Simulation summary

We ran DFT (r2SCAN) on TiMn$_{3}$Na$_{4}$Se$_{8}$ (R$\bar{3}$m, rhombohedral) and found that its convex hull distance ΔE$_{hull}$ is 2 meV per atom, its atomization energy per atom is 3.56 eV/atom, its electronic DOS g(E$_{F}$) is 0.34 per eV per atom, its unenhanced Sommerfeld coefficient γ is 12.8 mJ/(mol K²) and its density is 4.51 g/cc.
We ran DFT (r2SCAN) on Al$_{3}$IrRh$_{2}$ (P4/mmm, tetragonal) and found that its convex hull distance ΔE$_{hull}$ is 1 meV per atom, its atomization energy per atom is 5.92 eV/atom, its electronic DOS g(E$_{F}$) is 0.21 per eV per atom, its unenhanced Sommerfeld coefficient γ is 2.94 mJ/(mol K²), its density is 9.99 g/cc and its ΔH$_{f}$ (incl. SOC) is -1.114 eV/atom.
When Sn$_{2}$La$_{5}$Si$_{2}$ (Cmce, orthorhombic) is calculated with DFT (r2SCAN), the convex hull distance ΔE$_{hull}$ is 37 meV per atom, the atomization energy per atom is 4.77 eV/atom, the electronic DOS g(E$_{F}$) is 0.34 per eV per atom, the unenhanced Sommerfeld coefficient γ is 7.20 mJ/(mol K²), the density is 5.88 g/cc and the ΔH$_{f}$ (incl. SOC) is -0.826 eV/atom.
When Cu3MnSe4 (P-43m) is calculated with DFT (r2SCAN), the convex hull distance ΔE$_{hull}$ is 32 meV per atom, the atomization energy per atom is 3.49 eV/atom, the electronic DOS g(E$_{F}$) is 0.50 per eV per atom, the unenhanced Sommerfeld coefficient γ is 9.44 mJ/(mol K²) and the density is 5.36 g/cc.
We ran DFT (r2SCAN) on Cu8As (I4/mmm) and found that its convex hull distance ΔE$_{hull}$ is 28 meV per atom, its atomization energy per atom is 3.75 eV/atom, its electronic DOS g(E$_{F}$) is 0.32 per eV per atom, its unenhanced Sommerfeld coefficient γ is 6.66 mJ/(mol K²) and its density is 8.98 g/cc.
We ran DFT (r2SCAN) on Sn$_{8}$AgLa$_{4}$ (Pmm2, orthorhombic) and found that its convex hull distance ΔE$_{hull}$ is 24 meV per atom, its atomization energy per atom is 4.10 eV/atom, its electronic DOS g(E$_{F}$) is 0.43 per eV per atom, its unenhanced Sommerfeld coefficient γ is 13.3 mJ/(mol K²), its density is 7.07 g/cc and its ΔH$_{f}$ (incl. SOC) is -0.666 eV/atom.
We ran DFT (r2SCAN) on FePd2Cu (I4/mmm) and found that its convex hull distance ΔE$_{hull}$ is 0.0 meV per atom, its atomization energy per atom is 4.36 eV/atom, its electronic DOS g(E$_{F}$) is 0.40 per eV per atom, its unenhanced Sommerfeld coefficient γ is 3.76 mJ/(mol K²) and its density is 10.22 g/cc.
We ran DFT (r2SCAN) on InNi$_{4}$Sb (Cmcm, orthorhombic) and found that its convex hull distance ΔE$_{hull}$ is 27 meV per atom, its atomization energy per atom is 4.07 eV/atom, its electronic DOS g(E$_{F}$) is 0.55 per eV per atom, its unenhanced Sommerfeld coefficient γ is 7.74 mJ/(mol K²), its density is 9.30 g/cc and its ΔH$_{f}$ (incl. SOC) is -0.139 eV/atom.
We ran DFT (r2SCAN) on SnCo$_{6}$Y$_{12}$ (Im$\bar{3}$, cubic) and found that its convex hull distance ΔE$_{hull}$ is 13 meV per atom, its atomization energy per atom is 4.46 eV/atom, its electronic DOS g(E$_{F}$) is 0.53 per eV per atom, its unenhanced Sommerfeld coefficient γ is 23.9 mJ/(mol K²), its density is 5.55 g/cc and its ΔH$_{f}$ (incl. SOC) is -0.192 eV/atom.
We ran r2SCAN+rVV10 on BiLa$_{2}$SbTe$_{2}$ (P$\bar{4}$m2, tetragonal) and found that its convex hull distance ΔE$_{hull}$ is 0.0 meV per atom, its atomization energy per atom is 4.60 eV/atom, its electronic DOS g(E$_{F}$) is 0.12 per eV per atom, its unenhanced Sommerfeld coefficient γ is 1.62 mJ/(mol K²), its density is 7.50 g/cc and its ΔH$_{f}$ (incl. SOC) is -1.465 eV/atom.
When Sc3AgAu2 (P-3m1) is calculated with DFT (r2SCAN), the convex hull distance ΔE$_{hull}$ is 7 meV per atom, the atomization energy per atom is 4.31 eV/atom, the electronic DOS g(E$_{F}$) is 0.64 per eV per atom, the unenhanced Sommerfeld coefficient γ is 9.06 mJ/(mol K²), the density is 9.03 g/cc and the ΔH$_{f}$ (incl. SOC) is -0.701 eV/atom.
We ran DFT (r2SCAN) on Cu$_{3}$Ag$_{5}$F$_{12}$ (P$\bar{6}$2m, hexagonal) and found that its convex hull distance ΔE$_{hull}$ is 8 meV per atom, its atomization energy per atom is 3.33 eV/atom, its electronic DOS g(E$_{F}$) is 0.24 per eV per atom, its unenhanced Sommerfeld coefficient γ is 11.4 mJ/(mol K²) and its density is 6.03 g/cc.
We ran DFT (r2SCAN) on ordered Ta$_{0.5}$Nb$_{2.5}$Sb (P$\bar{4}$m2, tetragonal) and found that its convex hull distance ΔE$_{hull}$ is 1 meV per atom, its atomization energy per atom is 5.98 eV/atom, its electronic DOS g(E$_{F}$) is 0.32 per eV per atom, its unenhanced Sommerfeld coefficient γ is 3.04 mJ/(mol K²), its density is 10.04 g/cc and its ΔH$_{f}$ (incl. SOC) is -0.329 eV/atom.
We ran DFT (r2SCAN) on V4MoRh5 (P4/mmm) and found that its convex hull distance ΔE$_{hull}$ is 30 meV per atom, its atomization energy per atom is 5.52 eV/atom, its electronic DOS g(E$_{F}$) is 0.82 per eV per atom, its unenhanced Sommerfeld coefficient γ is 19.4 mJ/(mol K²) and its density is 9.85 g/cc.
When GaIrMn$_{2}$ (P4/mmm, tetragonal) is calculated with DFT (r2SCAN), the convex hull distance ΔE$_{hull}$ is 0.0 meV per atom, the atomization energy per atom is 4.53 eV/atom, the electronic DOS g(E$_{F}$) is 0.50 per eV per atom, the unenhanced Sommerfeld coefficient γ is 4.72 mJ/(mol K²), the density is 11.03 g/cc and the ΔH$_{f}$ (incl. SOC) is -0.415 eV/atom.
We ran DFT (r2SCAN) on YSc2CBi (P4/mmm) and found that its convex hull distance ΔE$_{hull}$ is 100 meV per atom, its atomization energy per atom is 5.13 eV/atom, its electronic DOS g(E$_{F}$) is 0.66 per eV per atom, its unenhanced Sommerfeld coefficient γ is 7.80 mJ/(mol K²), its density is 6.43 g/cc and its ΔH$_{f}$ (incl. SOC) is -0.698 eV/atom.